With r²SCAN+rVV10 and r²SCAN, we obtain for NaSnN (space group P63mc) an elastic constant (C11) of 172 GPa, an elastic constant (C12) of 41.3 GPa, an elastic constant (C13) of 16.4 GPa, an elastic constant (C33) of 96.6 GPa and an elastic constant (C44) of 18.8 GPa. Calculations on La5Se5S2 (space group C2/m) with r²SCAN+rVV10 yield an elastic constant (C11) of 99.9 GPa, an elastic constant (C12) of 51.2 GPa, an elastic constant (C13) of 49.6 GPa, an elastic constant (C22) of 113 GPa, an elastic constant (C23) of 40.3 GPa and an elastic constant (C33) of 96.0 GPa. With r2SCAN meta-GGA, we obtain for the Sc-Fe-Au compound Sc8Fe2Au (space group C2/m) (remark: elastically unstable) an elastic constant (C46) of 19.9 GPa. Calculations on HgFe(SCN)4 (space group I-4) with r2SCAN meta-GGA yield an elastic constant (C16) of -0.6 GPa. With r²SCAN+rVV10, we obtain for C4H8Br2O2Zn (space group P21/c) an elastic constant (C44) of 12.2 GPa, an elastic constant (C55) of 9.9 GPa, an elastic constant (C66) of 7.1 GPa, an elastic constant (C15) of -0.3 GPa, an elastic constant (C25) of 0.9 GPa and an elastic constant (C35) of 1.5 GPa. Calculations on Sr5As2P6 (space group C2/m) with r²SCAN+rVV10 yield an elastic constant (C46) of 12.2 GPa. Calculations on calcium platinum arsenide (Ca3Pt4As4) (space group Pmmm) with r2SCAN meta-GGA yield an elastic constant (C44) of 42.1 GPa, an elastic constant (C55) of 35.9 GPa and an elastic constant (C66) of 4.8 GPa. Calculations on the Sr-Mg-Rh compound SrMgRh (space group Pnma) with r2SCAN meta-GGA yield an elastic constant (C44) of 37.8 GPa, an elastic constant (C55) of 23.6 GPa and an elastic constant (C66) of 32.3 GPa. Calculations on the La-Cu-Zn compound LaCu2Zn (space group P63/mmc) with r2SCAN meta-GGA yield an elastic constant (C11) of 139 GPa, an elastic constant (C12) of 64.8 GPa, an elastic constant (C13) of 49.7 GPa, an elastic constant (C33) of 95.8 GPa and an elastic constant (C44) of 22.6 GPa. Calculations on FeNi4Pt (space group Cmmm) with r2SCAN meta-GGA yield an elastic constant (C44) of 136 GPa, an elastic constant (C55) of 136 GPa and an elastic constant (C66) of 135 GPa. With r²SCAN+U+rVV10, we obtain for BiFe2Si2O9 (space group P1) an elastic constant (C45) of -1.3 GPa, an elastic constant (C46) of 6.5 GPa and an elastic constant (C56) of 0.2 GPa. Calculations on BaCa6O(PO4)4 (space group R-3m) with r2SCAN meta-GGA yield an elastic constant (C11) of 176 GPa, an elastic constant (C12) of 74.3 GPa, an elastic constant (C13) of 58.1 GPa, an elastic constant (C33) of 163 GPa, an elastic constant (C44) of 52.2 GPa and an elastic constant (C14) of -14.3 GPa. With r2SCAN meta-GGA, we obtain for Cr3Al2B2 (space group Cmmm) an elastic constant (C11) of 360 GPa, an elastic constant (C12) of 102 GPa, an elastic constant (C13) of 66.7 GPa, an elastic constant (C22) of 236 GPa, an elastic constant (C23) of 100 GPa and an elastic constant (C33) of 311 GPa. With r2SCAN meta-GGA, we obtain for indium gallium chromium sulfide (InGa2CrS6) (space group C2/c) an elastic constant (C44) of 45.8 GPa, an elastic constant (C55) of 40.7 GPa, an elastic constant (C66) of 35.2 GPa, an elastic constant (C15) of 3.8 GPa, an elastic constant (C25) of 9.3 GPa and an elastic constant (C35) of -9.7 GPa. With r²SCAN+rVV10, we obtain for TaNb2WSe8 (space group Imm2) an elastic constant (C11) of 168 GPa, an elastic constant (C12) of 13.4 GPa, an elastic constant (C13) of 46.5 GPa, an elastic constant (C22) of 41.8 GPa, an elastic constant (C23) of 15.3 GPa and an elastic constant (C33) of 164 GPa. Calculations on Ag2Se (space group Pnma) with r2SCAN meta-GGA yield an elastic constant (C11) of 74.0 GPa, an elastic constant (C12) of 55.5 GPa, an elastic constant (C13) of 50.7 GPa, an elastic constant (C22) of 98.4 GPa, an elastic constant (C23) of 54.2 GPa and an elastic constant (C33) of 77.6 GPa.